First-principles data

| formula | symmetry | theory | spin polarisation near the Fermi level [%] | largest spin moment on one atom [μB] |
|---|---|---|---|---|
| LaY2Co4Pb2 | C2/m | DFT-PBEsol | -8.74 | 0.737 |